DFT results

Sr$_{5}$Nb$_{4}$O$_{15}$ [#164] by MPB, on r²SCAN with the gap of HSE06 -> minimum waveguide pitch (two guides, λ = 450 nm) 679 nm